Computed values

Compound; Space group; Theory; Result
ordered SnSe0.5S1.5; Pmn21; r2SCAN+rVV10; "elastic constant (C11) 127 GPa; elastic constant (C12) 34.0 GPa; elastic constant (C13) 10.6 GPa; elastic constant (C22) 128 GPa; elastic constant (C23) 10.7 GPa; elastic constant (C33) 27.9 GPa"
strontium chromium nitride Sr2CrN3; P-1; DFT (r2SCAN); "elastic constant (C45) -1.5 GPa; elastic constant (C46) 0.8 GPa; elastic constant (C56) -6.4 GPa"
TeSeF; P-1; r2SCAN+rVV10; "elastic constant (C24) -3.6 GPa; elastic constant (C25) -1.2 GPa; elastic constant (C26) -10.6 GPa; elastic constant (C34) -11.1 GPa; elastic constant (C35) 5.5 GPa; elastic constant (C36) 4.5 GPa"
Sr-Rh-Pt compound SrRhPt; Imma; DFT (r2SCAN); "elastic constant (C44) 70.6 GPa; elastic constant (C55) 68.6 GPa; elastic constant (C66) 49.4 GPa"
YScAgAl; F-43m; DFT (r2SCAN); "elastic constant (C11) 107 GPa; elastic constant (C12) 60.8 GPa; elastic constant (C44) 47.5 GPa"
lanthanum bismuth sulfide La6BiS4; Cmcm; r2SCAN+rVV10; "elastic constant (C44) 22.7 GPa; elastic constant (C55) 34.1 GPa; elastic constant (C66) 54.1 GPa"
Ba3Ga10GeO20; C2/m; DFT (r2SCAN); "elastic constant (C44) 72.7 GPa; elastic constant (C55) 63.9 GPa; elastic constant (C66) 41.1 GPa; elastic constant (C15) 3.5 GPa; elastic constant (C25) 9.9 GPa; elastic constant (C35) -7.4 GPa"
Zr-Rh-Pd compound ZrRh2Pd; P4/mmm; DFT (r2SCAN); "elastic constant (C11) 312 GPa; elastic constant (C12) 163 GPa; elastic constant (C13) 168 GPa; elastic constant (C33) 311 GPa; elastic constant (C44) 129 GPa; elastic constant (C66) 129 GPa"
La-Ti-Al compound LaTi2Al20; Fd-3m; DFT (r2SCAN); "elastic constant (C11) 171 GPa; elastic constant (C12) 53.4 GPa; elastic constant (C44) 75.2 GPa"
Mg-Nb-Ir compound Mg2NbIr3; Cmmm; DFT (r2SCAN); "elastic constant (C11) 346 GPa; elastic constant (C12) 96.6 GPa; elastic constant (C13) 131 GPa; elastic constant (C22) 339 GPa; elastic constant (C23) 136 GPa; elastic constant (C33) 276 GPa"
spinel CoRh2S4; -; DFT (r2SCAN); "elastic constant (C11) 173 GPa; elastic constant (C12) 71.7 GPa; elastic constant (C44) 52.4 GPa"
La-Zr-Zn compound LaZrZn4; P6/mmm; DFT (r2SCAN); "elastic constant (C11) 170 GPa; elastic constant (C12) 45.0 GPa; elastic constant (C13) 45.7 GPa; elastic constant (C33) 127 GPa; elastic constant (C44) 40.6 GPa"
niobium vanadium boride NbV2B; Cmcm; DFT (r2SCAN); "elastic constant (C11) 396 GPa; elastic constant (C12) 126 GPa; elastic constant (C13) 148 GPa; elastic constant (C22) 399 GPa; elastic constant (C23) 144 GPa; elastic constant (C33) 401 GPa"
C24H26N2O14Zn2; P-1; r2SCAN+rVV10; "elastic constant (C44) 10.5 GPa; elastic constant (C55) 20.7 GPa; elastic constant (C66) 8.7 GPa; elastic constant (C14) 0.0 GPa; elastic constant (C15) -4.1 GPa; elastic constant (C16) -2.0 GPa"
Ca4TbO(BO3)3 (terbium calcium oxyborate); Cm; DFT (r2SCAN); elastic constant (C46) 4.6 GPa
barium scandium antimonide Ba3ScSb3; P21/c; r2SCAN+rVV10; "elastic constant (C44) 16.1 GPa; elastic constant (C55) 14.9 GPa; elastic constant (C66) 15.6 GPa; elastic constant (C15) -5.1 GPa; elastic constant (C25) 0.4 GPa; elastic constant (C35) -1.4 GPa"
silver indium gallium telluride AgInGa4Te8; C2; r2SCAN+rVV10; "elastic constant (C11) 58.9 GPa; elastic constant (C12) 28.1 GPa; elastic constant (C13) 12.2 GPa; elastic constant (C22) 50.0 GPa; elastic constant (C23) 27.7 GPa; elastic constant (C33) 58.7 GPa"
tantalum ruthenium telluride TaRuTe4; Pmn21; r2SCAN+rVV10; "elastic constant (C11) 95.3 GPa; elastic constant (C12) 46.1 GPa; elastic constant (C13) 29.0 GPa; elastic constant (C22) 116 GPa; elastic constant (C23) 19.9 GPa; elastic constant (C33) 39.0 GPa"
AgBiOTe; P4/nmm; DFT (r2SCAN); "elastic constant (C11) 125 GPa; elastic constant (C12) 55.3 GPa; elastic constant (C13) 47.7 GPa; elastic constant (C33) 99.2 GPa; elastic constant (C44) 20.6 GPa; elastic constant (C66) 42.0 GPa"
yttrium tantalum germanide YTa2Ge2; I4/mmm; DFT (r2SCAN); "elastic constant (C11) 173 GPa; elastic constant (C12) 155 GPa; elastic constant (C13) 83.0 GPa; elastic constant (C33) 269 GPa; elastic constant (C44) 86.5 GPa; elastic constant (C66) 112 GPa"
Mg-Al-Bi compound Mg14AlBi; Amm2; DFT (r2SCAN); "elastic constant (C44) 19.4 GPa; elastic constant (C55) 16.5 GPa; elastic constant (C66) 14.8 GPa"
ZnGa3ON3; P1; DFT (r2SCAN); "elastic constant (C45) -0.3 GPa; elastic constant (C46) -0.1 GPa; elastic constant (C56) -0.6 GPa"
Mn-Ru-Pd-Al compound MnRuPdAl; F-43m; DFT (r2SCAN); "elastic constant (C11) 253 GPa; elastic constant (C12) 151 GPa; elastic constant (C44) 116 GPa"
barium vanadium oxide Ba2V3O9; P21; PBEsol+U; "elastic constant (C44) 31.4 GPa; elastic constant (C55) 33.9 GPa; elastic constant (C66) 34.5 GPa; elastic constant (C15) 0.1 GPa; elastic constant (C25) -3.0 GPa; elastic constant (C35) -4.0 GPa"
Bi(NO3)3; P21/c; r2SCAN+rVV10; "elastic constant (C44) 5.5 GPa; elastic constant (C55) 8.7 GPa; elastic constant (C66) 9.8 GPa; elastic constant (C15) -2.5 GPa; elastic constant (C25) -3.6 GPa; elastic constant (C35) -1.0 GPa"
Mg2Pd6BP; P-1; DFT (r2SCAN); "elastic constant (C24) 5.4 GPa; elastic constant (C25) -22.8 GPa; elastic constant (C26) -9.2 GPa; elastic constant (C34) 1.4 GPa; elastic constant (C35) 3.0 GPa; elastic constant (C36) 0.4 GPa"
Fe-Pd-Ag compound FePd4Ag2; R-3m; DFT (r2SCAN); "elastic constant (C11) 234 GPa; elastic constant (C12) 111 GPa; elastic constant (C13) 107 GPa; elastic constant (C33) 258 GPa; elastic constant (C44) 43.5 GPa; elastic constant (C14) 21.5 GPa"
silver rhodium fluoride AgRhF6; P-1; DFT (r2SCAN); "elastic constant (C11) 55.2 GPa; elastic constant (C12) 13.8 GPa; elastic constant (C13) 28.7 GPa; elastic constant (C22) 37.4 GPa; elastic constant (C23) 20.6 GPa; elastic constant (C33) 58.5 GPa"
K2NdP5O15; Cc; DFT (r2SCAN); "elastic constant (C44) 25.6 GPa; elastic constant (C55) 32.7 GPa; elastic constant (C66) 31.9 GPa; elastic constant (C15) -1.9 GPa; elastic constant (C25) -0.9 GPa; elastic constant (C35) 5.2 GPa"
Y6In2ON; Fm-3m; DFT (r2SCAN); "elastic constant (C11) 173 GPa; elastic constant (C12) 47.4 GPa; elastic constant (C44) 62.7 GPa"